First-principles data

SCAN run on GeTe3 (space group P4/mmm) (remark: doubtful: the k-mesh, or the interpolation on it, may be too coarse) finished: DOS within ~0.2 eV of EF = 0.370 states/eV per atom, Fermi-surface average of vF = 12.04 10⁵ m/s
DFT (r2SCAN) run on Y4Au2In5 (space group P2/m) finished: orbital-resolved DOS at EF for Y 4d (eV⁻¹ per Y atom) = 0.80, orbital-resolved DOS at EF for Au 5d (eV⁻¹ per Au atom) = 0.068, orbital-resolved DOS at EF for In 5s (eV⁻¹ per In atom) = 0.044, orbital-resolved DOS at EF for In 5p (eV⁻¹ per In atom) = 0.39
DFT (r2SCAN) run on SrMgRh (space group I4/mmm) finished: 400–700 nm absorption cross section per volume of a sphere in water in the small-particle limit = 26 μm²/μm³, 700–1350 nm absorption cross section per volume of a sphere in water in the small-particle limit = 7.4 μm²/μm³
r2SCAN+rVV10 run on Hf2N2Te (space group P-3m1) finished: crystal density = 10.51 g/cc, energy above the lowest-energy combination of other phases = -30 meV per atom, E_coh = 6.78 eV atom⁻¹, DOS(EF) = 0.09 per eV per atom
DFT (r2SCAN) run on Ba2AgWO6 (space group C2/m) finished: dNN(W–O) = 1.91 Å, dNN(Ag–O) = 2.16 Å, dNN(Ba–O) = 2.69 Å
hybrid DFT (HSE06) run on Ta3Al2C (space group P4_132), Ni substituting for Al, 1 in 16 (remark: doubtful: it includes the strain energy of another functional's geometry) finished: ΔE_sub = -0.35 eV
r2SCAN+rVV10 run on Ag2AuAsSe4 (space group I-4) finished: reflectance trough wavelength = 740 nm, R at the reflectance dip = 24 %
DFT (PBEsol) run on ScAuO2 (space group R-3m) finished: hole conductivity effective mass (directional harmonic mean) = 0.351 m_0, VRH shear modulus G = 43.80 GPa, modulus of elasticity (Hill average) = 119.8 GPa, elastic constant C11 = 210.8 GPa, elastic constant C12 = 76.67 GPa
DFT (r2SCAN) run on LiCuO (space group I4/mmm), (110) surface finished: surface ionisation energy = 3.86 eV
DFT (r2SCAN) run on Ba2AuSn2 (space group C2/m) finished: bulk modulus = 36 GPa
DFT (r2SCAN) run on Tc3Si (space group P4_2/n) finished: cell volume per atom = 13.8 Å^3/atom
AM05 run on Hf3B2 (space group P4/mbm), on the lattice of Ta3B2 finished: calculated Eg = 0.00 eV
HSE06+D3 run on MoCl6 (space group P-31m) finished: calculated Eg = 1.99 eV
r2SCAN+rVV10 run on a-LaHfOx (La:Hf = 54:46) (remark: a learned potential made the glass) finished: average Hf Born effective charge Z* = 4.74 e, average La Born effective charge Z* = 4.15 e, average O Born effective charge Z* = -2.56 e
hybrid DFT (HSE06) run on Li3AgNb4O12 (space group Im-3) finished: enthalpy of formation = -2.45 eV atom⁻¹
DFT (r2SCAN) run on Mn2Co5SiB2 (space group P4/mbm) finished: calculated Eg = 0.00 eV
BEEF-vdW run on Ca4MgSe5 (space group R-3m), neutral O at an interstitial site, 30-atom cell, from the pure elements (remark: doubtful: it includes the strain energy of another functional's geometry) finished: E_form = -1.22 eV
HSE06 + spin-orbit coupling run on Cu2ZnSnTe2Se2 (space group C2) finished: S (undoped, 300 K) = -516 μV K⁻¹, S (undoped, 600 K) = -260 μV K⁻¹, S (undoped, 900 K) = -168 μV K⁻¹
DFT (r2SCAN) run on ScMnZn11 (space group C2/m) finished: (ρλ)_max (worst transport axis) = 28.9 ×10⁻¹⁶ Ω m²
DFT (r2SCAN) run on K3Sc3SnS8 (space group R-3m), at 600 K finished: cubic force at classical thermal amplitudes (% of harmonic) = 28, percentage of the inverse lifetime of heat-carrying phonons due to four-phonon collisions = 10, percentage contribution of tunneling to thermal conductivity = 24
r2SCAN with HSE06 band edges run on Mg4CdS5 (space group I-4m2), S interstitial finished: (2+/+) level relative to the valence band maximum = 0.19 eV, (2+/+) level's depth below the conduction band minimum = 3.55 eV, (+/0) level relative to the valence band maximum = 0.72 eV, (+/0) level's depth below the conduction band minimum = 3.02 eV, (0/2-) level relative to the valence band maximum = 3.39 eV, (0/2-) level's depth below the conduction band minimum = 0.35 eV
GW (G0W0 from HSE06) run on ZnInAsTe (space group R3m) finished: calculated Eg = 1.31 eV
r2SCAN+rVV10 run on C11H10Cl2CuIN2S2 (space group P-1) finished: per-atom electron population of the occupied Cl(3p) states = 5.0, chlorine 3p band centre (filled states only, valence band top at zero) = -4.61 eV
r2SCAN with HSE06 band edges run on VB2 on α-Ga2O3(0001) (remark: this method failed its lab check) finished: electron injection barrier = 0.18 eV, hole injection barrier = 4.44 eV
rVV10 run on BaSrCo2Ga2Sn4 (space group Amm2) (remark: doubtful: it includes the strain energy of another functional's geometry) finished: enthalpy of formation = -0.33 eV atom⁻¹
DFT (LDA) run on Au2MnRhS4 (space group P2), 1 + 1 superlattice (remark: doubtful: it includes the strain energy of another functional's geometry) finished: enthalpy of formation = -0.42 eV atom⁻¹
DFT (r2SCAN) run on Y3Mg3Rh2Au (space group P-62m) finished: bulk modulus = 83 GPa
DFT (r2SCAN) run on Mg2AgZn6 (space group C2/m) finished: reflectance trough wavelength = 580 nm, R at the reflectance dip = 70 %
r2SCAN with HSE06 band edges run on Sr2GaNbO6 (space group I4/m), La substituting for Sr (remark: further charges may be stable) finished: no-phonon line energy for hole trapping by the defect in charge state 0 = 4.23 eV, relaxation energy for hole capture in charge state 0 = 0.87 eV, mean phonon energy Eph for capture of a hole by the 0 charge state = 79 meV, Huang–Rhys factor S (lower bound, hole capture, q = 0) = 11.0, classical energy barrier for hole capture by multiphonon emission at charge 0 = 3.26 eV, emission peak energy for radiative hole capture in charge state 0 = 3.36 eV
DFT (r2SCAN) run on Ba3Pd4Sn4 (space group Immm) finished: N(EF) including spin-orbit coupling = 0.59 per eV per atom
DFT (r2SCAN) run on Ca2LaAu3 (space group P4/mmm) finished: enthalpy of formation = -0.83 eV atom⁻¹
r2SCANh run on Sc3AlTa4O16 (space group P-1) finished: cell volume per atom = 11.4 Å^3/atom